| Crystal | Symmetry | Method | Result |
|---|---|---|---|
| C17H11BCl2F2N2O2 | P-1 | r2SCAN+rVV10 | electron density-of-states effective mass 9.0 mₑ; CB effective density of states at 300 K 6.8e+20 cm^-3; energy offset of the second conduction band from the first 0.01 eV; valence-band hole effective mass 28 mₑ; hole density-of-states effective mass 12 mₑ; 300 K effective density of valence-band states NV 1.1e+21 cm^-3 |
| triclinic Mn₆O₇F₅ | P1, triclinic | r2SCAN+U | electron density-of-states effective mass 3.3 mₑ; CB effective density of states at 300 K 1.5e+20 cm^-3; gap to the next-higher conduction band in the same spin channel 0.50 eV; energy of the opposite-spin conduction band minimum above the CBM 1.13 eV; valence-band hole effective mass 5.3 mₑ; hole density-of-states effective mass 5.5 mₑ |
| MgBeSi2P4 | I-4 | r²SCAN | electron density-of-states effective mass 0.41 mₑ; CB effective density of states at 300 K 6.7e+18 cm^-3; energy offset of the second conduction band from the first 0.89 eV; valence-band hole effective mass 0.65 mₑ; hole density-of-states effective mass 2.0 mₑ; 300 K effective density of valence-band states NV 6.9e+19 cm^-3 |
| CaFe2F10 | Pc | r2SCAN+U | electron density-of-states effective mass 11 mₑ; CB effective density of states at 300 K 8.9e+20 cm^-3; gap to the next-higher conduction band in the same spin channel 0.05 eV; valence-band hole effective mass 3.1 mₑ; hole density-of-states effective mass 9.1 mₑ; 300 K effective density of valence-band states NV 6.9e+20 cm^-3 |
| monoclinic KAgN₂O₆ | C2/c, monoclinic | r²SCAN | electron density-of-states effective mass 2.0 mₑ; CB effective density of states at 300 K 7.1e+19 cm^-3; energy offset of the second conduction band from the first 0.64 eV; valence-band hole effective mass 17 mₑ; hole density-of-states effective mass 18 mₑ; 300 K effective density of valence-band states NV 2e+21 cm^-3 |
| hilgardite-3A (Ca₂B₅O₉Cl·H₂O) | P1, triclinic | r²SCAN | electron density-of-states effective mass 0.59 mₑ; CB effective density of states at 300 K 1.1e+19 cm^-3; energy offset of the second conduction band from the first 0.24 eV; valence-band hole effective mass 17 mₑ; hole density-of-states effective mass 10 mₑ; 300 K effective density of valence-band states NV 8e+20 cm^-3 |
| monoclinic Ta₂CuO₆ | C2/m, monoclinic | r²SCAN | electron density-of-states effective mass 5.7 mₑ; CB effective density of states at 300 K 3.4e+20 cm^-3; gap to the next-higher conduction band in the same spin channel 2.70 eV; valence-band hole effective mass 13 mₑ; hole density-of-states effective mass 14 mₑ; 300 K effective density of valence-band states NV 1.3e+21 cm^-3 |
| CoSb2O6 | P321 | r2SCAN+U | electron density-of-states effective mass 0.19 mₑ; CB effective density of states at 300 K 2.1e+18 cm^-3; gap to the next-higher conduction band in the same spin channel 3.06 eV; energy of the opposite-spin conduction band minimum above the CBM 0.02 eV; valence-band hole effective mass 12 mₑ; hole density-of-states effective mass 9.3 mₑ |
| trigonal Ni₂BaCs₃F₉ | P3̄m1, trigonal | r2SCAN+U | electron density-of-states effective mass 12 mₑ; CB effective density of states at 300 K 1e+21 cm^-3; gap to the next-higher conduction band in the same spin channel 0.04 eV; valence-band hole effective mass 46 mₑ; hole density-of-states effective mass 32 mₑ; 300 K effective density of valence-band states NV 4.5e+21 cm^-3 |
| C8H16HgN6S2 | C2/c | r2SCAN+rVV10 | electron density-of-states effective mass 2.6 mₑ; CB effective density of states at 300 K 1.1e+20 cm^-3; energy offset of the second conduction band from the first 0.00 eV; valence-band hole effective mass 11 mₑ; hole density-of-states effective mass 7.8 mₑ; 300 K effective density of valence-band states NV 5.5e+20 cm^-3 |
| triclinic C₁₀H₁₂Cl₂CuN₄O₂ | P1̄, triclinic | r2SCAN+rVV10 | electron density-of-states effective mass 17 mₑ; CB effective density of states at 300 K 1.7e+21 cm^-3; gap to the next-higher conduction band in the same spin channel 0.95 eV; valence-band hole effective mass 18 mₑ; hole density-of-states effective mass 8.5 mₑ; 300 K effective density of valence-band states NV 6.3e+20 cm^-3 |
| tetragonal Bi₂YO₄F | P4/mmm, tetragonal | r²SCAN | electron density-of-states effective mass 0.29 mₑ; CB effective density of states at 300 K 3.9e+18 cm^-3; energy offset of the second conduction band from the first 3.03 eV; valence-band hole effective mass 1.1 mₑ; hole density-of-states effective mass 4.0 mₑ; 300 K effective density of valence-band states NV 2e+20 cm^-3 |
| orthorhombic BaMn₃P₃O₁₂ | Imma, orthorhombic | r2SCAN+U | electron density-of-states effective mass 1.6 mₑ; CB effective density of states at 300 K 5.3e+19 cm^-3; gap to the next-higher conduction band in the same spin channel 0.66 eV; energy of the opposite-spin conduction band minimum above the CBM 2.95 eV; valence-band hole effective mass 4.6 mₑ; hole density-of-states effective mass 2.5 mₑ |
| triclinic C₁₅H₁₄Br₂O₄ | P1̄, triclinic | r2SCAN+rVV10 | electron density-of-states effective mass 11 mₑ; CB effective density of states at 300 K 8.6e+20 cm^-3; energy offset of the second conduction band from the first 0.20 eV; valence-band hole effective mass 18 mₑ; hole density-of-states effective mass 11 mₑ; 300 K effective density of valence-band states NV 9.2e+20 cm^-3 |
| SnCsI₂Br perovskite | P4/mmm, tetragonal | r2SCAN+rVV10 | electron density-of-states effective mass 0.52 mₑ; CB effective density of states at 300 K 9.4e+18 cm^-3; energy offset of the second conduction band from the first 0.00 eV; valence-band hole effective mass 0.040 mₑ; hole density-of-states effective mass 0.036 mₑ; 300 K effective density of valence-band states NV 1.7e+17 cm^-3 |
| C18H10ClN3O3 | P-1 | r2SCAN+rVV10 | electron density-of-states effective mass 6.5 mₑ; CB effective density of states at 300 K 4.2e+20 cm^-3; energy offset of the second conduction band from the first 0.10 eV; valence-band hole effective mass 2.3 mₑ; hole density-of-states effective mass 3.0 mₑ; 300 K effective density of valence-band states NV 1.3e+20 cm^-3 |